{"formula": "Cu2InScO4", "sg": "P2/m", "xc": "r2SCAN", "average distance from the Sc site to its 6 nearest neighbors [Å]": 2.135}